KDyS2(10-14) (R-3m) on a GeTe(100) (Fm-3m) substrate by r2SCAN+rVV10 with HSE06 band edges (remark: 4f levels left out) -> band offset VBM(film) − VBM(substrate) -2.29 eV, band offset CBM(film) − CBM(substrate) 0.593 eV
VFeSi4 (space group P6_222) by DFT (r2SCAN) -> average volume per atom 12 Å³ per atom
Ca2Au3In (space group Imm2) by DFT (r2SCAN) -> EFG tensor eigenvalue V_zz for In 14.6 ×10²¹ V/m², asymmetry parameter of the electric field gradient at In 0.81, magnitude of the In quadrupole coupling constant 273 MHz, highest zero-field quadrupole resonance frequency of the In nuclei 42.9 MHz
PbAl2S4 (space group Cccm), conduction electrons by r2SCAN + SOC -> S (600 K, doping 1e+18 cm⁻³) -620 μV K⁻¹, S (600 K, doping 1e+19 cm⁻³) -423 μV K⁻¹, S (600 K, doping 1e+20 cm⁻³) -230 μV K⁻¹, S (600 K, doping 1e+21 cm⁻³) -80 μV K⁻¹
Rh3Pt6Zn2Cd (space group C2/m) by MACE-MPA-0 (machine-learned potential) -> aggregate shear-wave velocity V_S 2.231 km/s, Debye temperature (elastic) 301.6 K
SiGe7 (space group P-4m2), P = 4.5 GPa by DFT (r2SCAN) -> lattice parameter a 3.921 Å, cell length c 11.07 Å, mass density 5.236 g/cm³, average nearest-neighbor distance 2.394 Å, d_min(Ge–first shell) 2.373 Å, distance from Ge to its farthest first-shell neighbor 2.411 Å
Ag2SbSe2S (space group Cmc2_1) by r2SCAN+rVV10 -> PDOS(E_F) of silver 4d orbitals per eV per atom of Ag 0.38, PDOS(E_F) of antimony 5s orbitals per eV per atom of Sb 0.22, PDOS(E_F) of antimony 5p orbitals per eV per atom of Sb 0.26, PDOS(E_F) of selenium 4p orbitals per eV per atom of Se 1.15, PDOS(E_F) of sulfur 3p orbitals per eV per atom of S 0.91
MgPb2SSe2 (010) (space group Imm2), 8.8 Å thick film by HISS -> calculated direct band gap 1.788 eV
Al4Sb3As (space group P-43m) by DFT (r2SCAN) -> Frohlich parameter (hole) 0.16, Fröhlich coupling constant α_e 0.10
CoPd2S4 (space group Imma) by DFT (r2SCAN) -> plasma energy 2.75 eV, root mean square (RMS) electron velocity on the Fermi surface 3.21 ×10⁵ m/s, product of electrical resistivity ρ and carrier mean free path λ 21.9 ×10⁻¹⁶ Ω m², minimum unscreened plasma frequency 2.55 eV, Drude plasma energy (maximum over directions) 2.95 eV, resistivity–mean free path product along the best axis 20.0 ×10⁻¹⁶ Ω m²
MgCdSn2P4 (space group I-4) by r2SCAN+rVV10 and r2SCAN (remark: signs depend on the cell's orientation) -> piezoelectric charge constant (d14) 3.1 pC/N, piezoelectric charge constant (d15) 0.5 pC/N, piezoelectric charge constant (d31) 0.7 pC/N, piezoelectric charge constant (d36) 2.7 pC/N
Nb3Co3C (space group Fd-3m) by DFT (r2SCAN) -> shear modulus G 88 GPa
Ca5Au2Ge (space group I4/mcm) by DFT (r2SCAN) -> mean Bader effective charge Q_B of Ca 1.31 e, mean Bader effective charge Q_B of Au -1.94 e, mean Bader effective charge Q_B of Ge -2.69 e
Gd3BiO3(100) (C2/m) with a Ca3WO6(10-1) (P2_1/c) overlayer by r2SCAN+rVV10 -> separation work 1.75 J m-2, shortest distance across the interface 2.03 Å, interfacial dipole 0.20 eV
Pd8Pt2Al (space group C2/m) by DFT (r2SCAN) -> L* (CIELAB colour) 87, CIELAB a* (+ red, − green) 1, CIE b* 4, CIE 1976 a,b chroma 4
cubic Laves phase UAl2 (100), terminated by a half layer of Al, with U beneath by DFT (r2SCAN) -> direction-averaged surface stress (tensile positive) 1.5 N/m
PbZn3SSe3 (space group Cm) by TASK -> electron band mass 0.29 mₑ
BaSrMgAsP (space group Cmc2_1), 600 K by r2SCAN+rVV10 -> lattice component of thermal conductivity (κ_l) 1.5 W m-1 K-1, lattice thermal conductivity κ_pure of isotopically pure material 1.5 W m-1 K-1, phonon thermal conductivity κ_ph in grains of size 100 nm 1.2 W m-1 K-1, lattice component of thermal diffusivity 1.1 mm²/s, isochoric volumetric heat capacity 1.39 MJ/(m³ K), anharmonic phonon linewidth as a percentage of phonon frequency (weighted by heat capacity) 3.4
MnAgIn2Se4 (space group I-42m), neutral silver on the indium site, 32-atom cell, chemical potentials of the pure elements by DFT-PBEsol -> E_form -0.2 eV
HgCd2Se3 (space group Cc), interstitial H, in the growth that favours it most by r2SCAN+rVV10 with HSE06 band edges -> formation energy in the +1 charge state with the Fermi level at the valence band maximum 0.76 eV, formation energy in the 0 charge state with the Fermi level at the valence band maximum 1.69 eV
Ba2Ni5Sn4 (space group C2/m) by DFT (r2SCAN) -> plasma energy 3.06 eV, root mean square (RMS) electron velocity on the Fermi surface 3.67 ×10⁵ m/s, product of electrical resistivity ρ and carrier mean free path λ 20.9 ×10⁻¹⁶ Ω m², minimum unscreened plasma frequency 2.00 eV, Drude plasma energy (maximum over directions) 4.05 eV, resistivity–mean free path product along the best axis 12.9 ×10⁻¹⁶ Ω m²
Be2Si2SbP3 (space group C2) by DFT (r2SCAN) -> mass density 3.26 g/cm³, energy relative to competing phases 62 meV atom⁻¹, cohesive energy of the solid 3.98 eV/atom
Ba2PtAgN (space group P4/mmm) by r2SCAN+rVV10 -> width of the energy range where the principal components of Re ε differ in sign 0.00 eV, average interband contribution to Im(ε) in the 800–2500 nm range 17
SrAg2TeO6 (space group P2_1/c) by DFT (r2SCAN) -> calculated energy band gap 0.4 eV
CsMoBr6 (space group C2/c) by r2SCAN+U+rVV10 -> EFG tensor eigenvalue V_zz for Cs -2.23 ×10²¹ V/m², asymmetry parameter of the electric field gradient at Cs 0.74, magnitude of the Cs quadrupole coupling constant 0.185 MHz, highest zero-field quadrupole resonance frequency of the Cs nuclei 0.037 MHz, EFG tensor eigenvalue V_zz for Mo 11.3 ×10²¹ V/m², asymmetry parameter of the electric field gradient at Mo 0.58
Zn7Al3 (space group C2/m) by DFT-PBEsol -> calculated energy band gap 0.0 eV
B(10-11) (R-3m) with a LiGa(111) (Fd-3m) overlayer by r2SCAN+rVV10 -> shortest distance across the interface 2.03 Å, interfacial dipole -1.80 eV
V12Co8ZnSi3 (space group R-3m) by DFT (r2SCAN) -> mass density 6.96 g/cm³, energy relative to competing phases 125 meV atom⁻¹, cohesive energy of the solid 4.76 eV/atom, Fermi-level density of states 0.70 per eV per atom
Sr2BiZrO6 (space group P21/c) by hybrid DFT (HSE06) -> calculated energy band gap 0.0 eV
LiYCl4 (space group I4_1/a) by DFT (r2SCAN) -> number of electrons in occupied 4d states per Y atom 1.5, number of electrons in occupied 3p states per Cl atom 5.5, mean energy of the filled chlorine 3p states measured from the valence band edge -1.52 eV
BaO3 (space group Aea2) by r2SCAN shifted to the HSE06 gap -> long-wavelength index of refraction 1.71, ε_∞ 2.93, n(589 nm) 1.73, long-wavelength birefringence 0.103, birefringence (λ = 589 nm) 0.107, Abbe number (ν_d) 47
a-Hf0.55Si0.45OxNy (N/(N+O) = 0.08) by r2SCAN+rVV10 (remark: a learned potential made the glass) -> ρ 6.282 g/cm³, elastic modulus 118.558 GPa, mean cationic coordination number ⟨CN⟩ 5.131, mean bond length ⟨d⟩ 1.939 Å, energy of formation from the elements -3.166 eV/atom